First-principles data

Mo2SSe3 (Pmc21, No. 26), atomically thin sheet, N = 2 layers by MACE-MPA-0+D3(BJ) (machine-learned potential) -> cleavage energy 0.53 J m-2
SrCl2 (P-3m1) by DFT (LDA) -> E_f -2.64 eV/atom; vs expt.: SrCl2 (Fm-3m): formation enthalpy = -828 kJ/mol
Ir5Bi intermetallic (P-1, No. 2) by DFT (r2SCAN) -> density 17.74 g/cc, energy above the convex hull of competing phases 45 meV/atom, electronic density of states at the Fermi level N(E_F) 0.76 per eV per atom
Y2Mn2B2C (C2/m, No. 12), (100)-oriented surface, terminated by half a plane of C over Y by DFT (r2SCAN) -> azimuthally averaged tensile surface stress 1.0 N/m
Ta2Rh2GaSb (I-42d), holes by r2SCAN + spin-orbit coupling (remark: The undoped crystal's own electrons and holes change the coefficient by 10 μV/K or more up to 10¹⁹ per cm³ at 900 K, and the second set's often at heavier doping and lower temperature too. Those values, of which some even have their sign reversed, hang on the gap, and on giving electrons and holes the same relaxation time. HSE06 gives these bands a gap of 1.27 eV) -> thermopower S with 1e+18 carriers/cm³ at 900 K -52 uV/K, thermopower S with 1e+19 carriers/cm³ at 900 K 552 uV/K, thermopower S with 1e+20 carriers/cm³ at 900 K 391 uV/K, thermopower S with 1e+21 carriers/cm³ at 900 K 221 uV/K
MgAu2 (Cmcm) by DFT (r2SCAN) -> ρλ along the worst axis 13.0 ×10⁻¹⁶ Ω m²
HfTe4Br6 (P-1, No. 2) by r2SCAN+rVV10 -> closest Hf–Br contact distance 2.59 Å, d_NN(Te–Te) 2.71 Å
MgAl2Te4 (magnesium aluminum telluride) (I-4, No. 82) by DFT (r2SCAN) -> density 4.24 g/cc, energy above the convex hull of competing phases -12 meV/atom